DFT-r2SCAN gives Ce<sub>6</sub>Mg<sub>23</sub>As (cerium magnesium arsenide) (Fm-3m) a calculated E<sub>g</sub> of 0.00 eV. DFT-r2SCAN predicts that Mg<sub>5</sub>Zn<sub>12</sub>Al<sub>2</sub> intermetallic (C2/m) has a plasma frequency of 5.42 eV, a Fermi-surface rms average of v<sub>F</sub> of 8.20 ×10⁵ m/s, a ρλ of 14.7 ×10⁻¹⁶ Ω m², a minimum plasma energy ħω_p of 5.22 eV, a maximum plasma energy ħω_p of 5.77 eV and a product of bulk resistivity and mean free path (ρ<sub>0λ</sub>) along the optimal axis of 13.8 ×10⁻¹⁶ Ω m². DFT-PBEsol predicts that GeSb<sub>3</sub>Zn<sub>4</sub> (Pm-3m) has a heat of formation of 0.16 eV/atom. DFT-r2SCAN predicts that TiCoRhIr intermetallic (Pmmm) has a Co–Ir nearest-neighbor distance of 2.62 Å and a Ti–Rh nearest-neighbor distance of 2.62 Å. DFT-r2SCAN gives Sr<sub>3</sub>Ni<sub>3</sub>Ga<sub>8</sub> intermetallic (Immm) an average QTAIM charge of Sr of 1.33 e, an average QTAIM charge of Ni of -0.50 e and an average QTAIM charge of Ga of -0.31 e. the Boltzmann equation for a metal (on r2SCAN's electron-phonon coupling, with PBEsol's spin-orbit correction) gives Ta<sub>5</sub>Ru<sub>3</sub> intermetallic (R-3m) (spin-orbit: if heavy) a resistivity due to electron-phonon scattering at 300 K of 26.34 micro-ohm cm, a phonon-limited resistivity at 300 K along the most conductive direction (r2SCAN, with any spin-orbit correction) of 24.17 micro-ohm cm, a resistivity anisotropy ρ<sub>max</sub>/ρ<sub>min</sub> (r2SCAN, with any spin-orbit correction) of 1.33, an electron MFP at 300 K of 10.2 nm, a r2SCAN Drude scattering time τ of electrons at 300 K, including any SOC correction of 13.1 fs and an electrical resistivity of a square nanowire 8 nm wide at 300 K (r2SCAN, with any SOC correction) of 46.1 micro-ohm cm. DFT-r2SCAN gives CrNdOS<sub>2</sub> (C2/m) (evaluated at temperature T = 600 K) a cubic force at classical thermal amplitudes (% of harmonic) of 21, a percentage contribution of four-phonon processes to the scattering of heat-carrying phonons of 8 and a percentage of κ<sub>lat</sub> carried by phonon coherences of 5. DFT-r2SCAN gives NiSeS (P213) an rms atomic displacement of nickel per Cartesian direction at 298 K of 0.080 Å, an rms atomic displacement of selenium per Cartesian direction at 298 K of 0.072 Å and an rms atomic displacement of sulfur per Cartesian direction at 298 K of 0.075 Å. HSE06+D3 gives In<sub>2</sub>SnS (indium tin sulfide) (I-42d) a calculated smallest valence-to-conduction band separation at the same k-point of 0.45 eV, a volumetric mass density of 5.33 g/cm3 and an energy relative to the most stable decomposition products of 118 meV per atom. DFT-PBEsol predicts that Ba<sub>2</sub>TaAs<sub>3</sub> (barium tantalum arsenide) (Cmcm) has a frequency of the lowest Γ-point optical mode (negative values denote imaginary frequencies) of 42.86 cm⁻¹. DFT-PBEsol predicts that Fe<sub>3</sub>Co<sub>3</sub>Pt<sub>2</sub> intermetallic (P2<sub>1</sub>/m) (2/2 SL) has an electronic DOS in a window of about ±0.4 eV centered on the Fermi energy of 1.124 states/eV per atom, a spin polarization around the Fermi energy of -31.81 % and a highest spin magnetic moment among all atomic sites of 2.589 μ_B. r2SCAN+D3(BJ)-ATM gives Ga<sub>2</sub>GeO<sub>6</sub>Zn (P-3m1) a heat of formation of -1.77 eV/atom. HSE06+D3(BJ) gives S<sub>5</sub>Se<sub>5</sub>Sn<sub>2</sub>Ti<sub>3</sub> (P3m1) (pressure: 4 GPa) an atomic volume of 19.4 Å³ per atom. DFT-PBEsol gives TaMo intermetallic (C2/m) a Debye temperature (elastic) of 347.7 K. DFT-HSE06 predicts that δ′-NbN (P63/mmc) (+1.5% uniaxial strain along [11-20]) has an electronic DOS in a window of about ±0.2 eV centered on the Fermi energy of 0.141 states/eV per atom. DFT-r2SCAN gives Mg2Cu (Fddd) (remark: without LO-TO splitting) a maximum zone-center phonon frequency (no LO-TO splitting) of 273 cm⁻¹. DFT-r2SCAN predicts that ZrVPt<sub>6</sub> intermetallic (P4/mmm) has a CIELAB lightness L* of 82, a redness (a*) of 1, a CIELAB b* of -1 and a C* (CIELAB color) of 1. r2SCAN+rVV10 predicts that potassium tantalum oxide (Pm-3m) has a B<sub>0</sub> of 214 GPa. As measured, it has a bulk modulus of 235 GPa (cubic perovskite, adiabatic). r2SCAN+rVV10 predicts that Sb<sub>4</sub>Sn<sub>5</sub>Te (Immm) has a CIELAB lightness L* of 91, a redness (a*) of 0.00, a CIELAB b* of -2 and a C* (CIELAB color) of 2. r2SCAN+rVV10 gives Br<sub>5</sub>FGe<sub>3</sub> (Cm) a per-atom electron population of the occupied F(2p) states of 5.6 and a mean energy of the filled fluorine 2p states measured from the valence band edge of -5.01 eV. DFT-r2SCAN gives BaAg<sub>8</sub> intermetallic (Imm2) a heat of formation of -0.06 eV/atom. HSE06+BSE predicts that GeO<sub>7</sub>Sc<sub>2</sub>Ti (Cm) has a ground-state direct-exciton binding energy of 1.419 eV, a first bright exciton energy E<sub>X</sub> of 4.667 eV and a refractive index n at 589 nm with electron-hole interaction of 2.079. DFT-r2SCAN gives BaRhSn intermetallic (C2/m) a density of states at the Fermi energy including spin-orbit interaction of 0.42 per eV per atom. r2SCAN+rVV10 predicts that rhombohedral LaAlO<sub>3</sub>(10-14) deposited on GaP(110) has an interface separation energy of 1.62 J/m2, a minimum interfacial distance of 1.95 Å and an interface dipole potential step ΔV of -1.85 eV. r2SCAN + spin-orbit coupling gives holes in WMo2Se4S2 (P3m1) (remark: The undoped crystal's own electrons and holes change the coefficient by 10 μV/K or more up to 10¹⁹ per cm³ at 900 K, and the second set's often at heavier doping and lower temperature too. Those values hang on the gap, and on giving electrons and holes the same relaxation time. r2SCAN usually makes a gap too narrow. HSE06 gives these bands a gap of 1.13 eV) a Seebeck coefficient α for a doping density of 1e+18/cm³ at 900 K of 142 μV K⁻¹, a Seebeck coefficient α for a doping density of 1e+19/cm³ at 900 K of 462 μV K⁻¹, a Seebeck coefficient α for a doping density of 1e+20/cm³ at 900 K of 287 μV K⁻¹ and a Seebeck coefficient α for a doping density of 1e+21/cm³ at 900 K of 131 μV K⁻¹. DFT-r2SCAN predicts that Rh<sub>2</sub>NbAl intermetallic (P4/mmm) has a heat of formation of -0.84 eV/atom. QSGW gives rock-salt NaBr (Fm-3m) (on the r2SCAN+rVV10 structure) a calculated E<sub>g</sub> of 8.28 eV. Experimentally, it has a band gap of 7.5 eV (NaCl structure, approximate value). DFT-r2SCAN predicts that La3Y2Sn3 (P63/mcm) has an electric field gradient V<sub>zz</sub> at La of -10.6 ×10²¹ V/m², an asymmetry parameter of the electric field gradient at La of 0.35, a La quadrupolar coupling magnitude of 52.8 MHz, a highest zero-field quadrupole resonance frequency of the La nuclei of 11.2 MHz, an electric field gradient V<sub>zz</sub> at Y of 0.24 ×10²¹ V/m² and an asymmetry parameter of the electric field gradient at Y of 0.00. r2SCAN+rVV10 predicts that LaPd<sub>3</sub>(100) deposited on GaP(110) has a minimum interfacial distance of 2.31 Å and an interface dipole potential step ΔV of -0.133 eV. DFT-r2SCAN gives BiPtTeO6 (P-31c) an imaginary part of the dielectric constant due to interband transitions at 0.5 eV of 10, an imaginary part of the dielectric constant due to interband transitions at 0.75 eV of 13, an imaginary part of the dielectric constant due to interband transitions at 1 eV of 7.1, an imaginary part of the dielectric constant due to interband transitions at 1.25 eV of 4.3, an imaginary part of the dielectric constant due to interband transitions at 1.5 eV of 0.58 and an imaginary part of the dielectric constant due to interband transitions at 2 eV of 0.06. DFT-r2SCAN gives Nd2ZrSe5 (Pnma) (remark: 4f levels left out) a calculated smallest valence-to-conduction band separation at the same k-point of 1.05 eV. HSE06+D3 gives C<sub>2</sub>INO (P-1) (pressure: 2 GPa) a lattice parameter a of 3.984 Å, a cell parameter along the b axis of 6.939 Å, a lattice parameter c of 7.435 Å, a volumetric mass density of 3.227 g/cm3, an average nearest-neighbor distance ⟨d<sub>NN</sub>⟩ of 1.358 Å and a shortest center-to-vertex distance in the C coordination polyhedron of 1.153 Å.